Simulation summary

crystal & space group & system & functional & remark & result \\
\hline
amorphous Ta20.9Y6.6Al4.1O68.4 & - & - & r2SCAN+rVV10 & a learned potential made the glass & density 6.965 g/cm³; Young's modulus 98.524 GPa; mean coordination of the cations 5.865; mean bond length 2.044 Å; formation energy -3.223 eV/atom \\
ZrAu3 & Pmmn & -3% biaxial strain in the (010) plane & HSE06 & - & density of states within about 0.2 eV of the Fermi level 0.383 states/eV per atom; energy relative to the unstrained cell 19.06 meV/atom; mean in-plane stress, positive in tension -5.183 GPa \\
Mg2CrO4 & Pbcm & - & r2SCAN & - & gain of the lowest order found, collinear or not, over the try's own 0.0 meV per magnetic atom; gain of a non-collinear order with the crystal held 0.0 meV per magnetic atom; gain of a non-collinear order over the lowest collinear one 0.0 meV per magnetic atom; gain of a non-coplanar order over the lowest flat or collinear one 0.0 meV per magnetic atom; magnetisation with spins free to turn 0.00 T; net moment per magnetic atom with spins free to turn 0.00 μB \\
Mg2Sc2Ti & I4/mmm & +2.25% shear strain between [001] and [110] & MVS & - & density of states within about 0.2 eV of the Fermi level 0.600 states/eV per atom \\
tetragonal Mo2N(101) on top of rhombohedral Pd20Te7(11-20) & - & - & r2SCAN+rVV10 & - & work of separation 4.12 J/m²; shortest distance across 2.67 Å; contact potential -1.28 eV \\
Na4MgTeO6 & C2 & point defect O_i & r2SCAN with HSE06 band edges & - & zero phonon line (electron capture at charge +1) 3.12 eV; relaxation energy (electron capture at charge +1) 1.33 eV; mean phonon energy (electron capture at charge +1) 83 meV; lower bound on the Huang Rhys factor (electron capture at charge +1) 16.0; classical barrier to nonradiative capture (electron capture at charge +1) 0.60 eV; emission peak if radiative (electron capture at charge +1) 1.79 eV \\
CdZn3S2Se2 (010) surface & Cm & 9.9 Å film & HSE06 & - & surface energy 0.38 J/m2 \\
tetragonal ScPO4(100) on top of orthorhombic Ca3AsN(110) & - & - & r2SCAN+rVV10 & - & work of separation 0.873 J/m²; shortest distance across 2.39 Å; interface dipole 1.03 eV \\
CrRu6Ga5 & Cmmm & - & r2SCAN & - & mean Bader charge (Cr) 0.96 e; mean Bader charge (Ru) -0.58 e; mean Bader charge (Ga) 0.51 e \\
trirutile-type MgTa2O6 & - & point defect Cr_Mg & r2SCAN with HSE06 band edges & - & emission width at 300 K (electron capture at charge +2) 0.65 eV \\
La3S5 & P63/mcm & - & r2SCAN & - & colour CIELAB (L*) 52; colour CIELAB (a*) -2; colour CIELAB (b*) -8; colour CIELAB (C*) 8 \\
Ti3VSe8 & R-3m & - & r2SCAN+rVV10 & - & energy of formation -1.17 eV/atom \\